With LDA, we obtain for BaSrAu3Pb4As [Pmm2] a unit cell volume of 268.7 Å³ and a number of formula units Z of 1.

Calculations on Ca$_7$Sb$_3$O$_2$ [I4/mmm, no. 139] with MS-PBEl yield a unit cell volume (24 atoms) of 607.1 Å³.